DFT results

With r2SCAN+rVV10, we obtain for K2Ag2HfTe4 (C222) a unit cell volume (Z = 2) of 593.6 Å³ and a volume per atom of 32.98 Å³.